r²SCAN gives Hf3PtAu2Zn3 (P-62m) an electrons per atom (filled shells, Zn 3d) of 9.9 and a band centre from the Fermi level (filled shells, Zn 3d) of -7.35 eV. r2SCAN+rVV10 gives C9H10Br3NO (P-1) an electrons per atom (filled shells, C 2p) of 2.6, a band centre from the valence band top (filled shells, C 2p) of -4.77 eV, an electrons per atom (filled shells, H 1s) of 0.7, a band centre from the valence band top (filled shells, H 1s) of -5.09 eV, an electrons per atom (filled shells, O 2p) of 4.7 and a band centre from the valence band top (filled shells, O 2p) of -3.60 eV. r2SCAN+rVV10 gives C28H32CdN2O4P2S4 (P-1) an electrons per atom (filled shells, S 3p) of 4.7 and a band centre from the valence band top (filled shells, S 3p) of -1.72 eV. r²SCAN gives Li3Sr2NbN4 (Pnnm) an electrons per atom (filled shells, Nb 4d) of 3.2, a band centre from the valence band top (filled shells, Nb 4d) of -2.51 eV, an electrons per atom (filled shells, N 2p) of 4.5 and a band centre from the valence band top (filled shells, N 2p) of -1.50 eV. r²SCAN gives Nb2NiSi2 (C2/m) an electrons per atom (filled shells, Nb 4d) of 4.4, a band centre from the Fermi level (filled shells, Nb 4d) of -2.78 eV, an electrons per atom (filled shells, Ni 3d) of 8.9, a band centre from the Fermi level (filled shells, Ni 3d) of -2.82 eV, an electrons per atom (filled shells, Si 3p) of 2.9 and a band centre from the Fermi level (filled shells, Si 3p) of -4.31 eV. r2SCAN+rVV10 predicts that PbRhH2F8 (C2/m) has an electrons per atom (filled shells, Pb 6s) of 1.9, a band centre from the valence band top (filled shells, Pb 6s) of -5.90 eV, an electrons per atom (filled shells, Pb 6p) of 0.6, a band centre from the valence band top (filled shells, Pb 6p) of -4.74 eV, an electrons per atom (filled shells, Rh 4d) of 6.6 and a band centre from the valence band top (filled shells, Rh 4d) of -3.52 eV. r2SCAN+rVV10 predicts that RbTh2Se6 (Immm) has an electrons per atom (filled shells, Rb 4p) of 6.0, a band centre from the Fermi level (filled shells, Rb 4p) of -11.26 eV, an electrons per atom (filled shells, Th 6d) of 2.3, an electrons per atom (filled shells, Th 5f) of 0.6, a band centre from the Fermi level (filled shells, Th 5f) of -2.13 eV and an electrons per atom (filled shells, Se 4p) of 4.4. r²SCAN predicts that Rb2HfSi2O7 (P2_1/m) has an electrons per atom (filled shells, Rb 4p) of 6.0, a band centre from the valence band top (filled shells, Rb 4p) of -8.99 eV, an electrons per atom (filled shells, Hf 5d) of 1.7, a band centre from the valence band top (filled shells, Hf 5d) of -3.29 eV, an electrons per atom (filled shells, Si 3p) of 0.9 and a band centre from the valence band top (filled shells, Si 3p) of -4.06 eV.